DFT results

Within r²SCAN+U, LiNiVO4 (Imma) (element: Li) is found to have a mean binding energy of the Li of 4.78 eV per atom, a mean voltage for removing all the Li of 4.78 V and a mean voltage of taking out all its Li of 4.78 V.